Calculated properties

Ti$_2$CS (P6$_3$/mmc), (0001) in-plane biaxial strain of -2% by PBEsol -> resistivity ρ at 300 K 12.6 micro-ohm cm [experiment: unstrained Ti2CS (MAX phase, P63/mmc): resistivity = 52 μΩ cm (300 K, residual resistivity ratio 2.3)]